Crystal; Symmetry; Functional; Result
tetragonal PbGe7; P-4m2, No. 115; DFT (r2SCAN); volume of the unit cell (8 atoms) 199.5 Å³
trigonal HfPd2O6; P-31m, No. 162; MACE-MPA-0+D3(BJ) (machine-learned potential); "unit cell volume 102.4 Å³; number of atoms in the cell 9"
orthorhombic Cs4CuCdSnAs; Pmma, No. 51; DFT (r2SCAN); "cell volume 659.5 Å³; number of atoms in the cell 16"
monoclinic LaY2Cu3O6; C2/m, No. 12; DFT (r2SCAN); "cell volume V 389.2 Å³; number of formula units Z 2; volume per atom 16.22 Å³"
monoclinic AgMoO2F4; C2/m, No. 12; r²SCAN+U; unit cell volume (Z = 4) 488.0 Å³
tetragonal GeBiSbS4; I-4m2, No. 119; DFT-PBE; unit cell volume (14 atoms) 339.2 Å³
Mg5NiIn; P4/mmm; N12; "volume of the unit cell 139.6 Å³; number of atoms in the cell 7"
Mg2Zn2SeS3; C2; DFT (LDA); "cell volume V 340.6 Å³; number of formula units Z 2"